DFT results

MgPdAu2 in I-4m2; DFT-r2SCAN; conventional cell volume: 132.1 Å³; number of atoms in the cell: 8; volume per atom: 16.51 Å³
Ca3Ta4O12F2 in R-3m; DFT-HSE06; volume of the unit cell (hexagonal axes, Z = 3): 849.9 Å³
Ir₃In₃B in P-62m, #189; r2SCAN+rVV10; conventional cell volume (Z = 1): 116.3 Å³
CsNa₂F₃ in Immm, #71; DFT-r2SCAN; volume of the unit cell (12 atoms): 207.3 Å³